Computed values

| Crystal | Space group | Method | Result |
|---|---|---|---|
| rhombohedral MnCo3Sb12 | R-3, rhombohedral | DFT (r2SCAN) | unit cell volume (hexagonal axes, 48 atoms) 1151 Å³; volume per atom 23.97 Å³ |
| monoclinic Cu3AuIn5Sn3 | Cm, monoclinic | DFT (r2SCAN) | cell volume V 527.6 Å³; number of atoms in the cell 24 |
| Rh2Se3 | R-3c | r²SCAN+rVV10 | unit cell volume (hexagonal axes, Z = 6) 563.4 Å³; volume per atom 18.78 Å³ |
| trigonal Sn3S2Se | P-3m1, trigonal | DFT-PBE | cell volume 158.3 Å³; number of formula units Z 1 |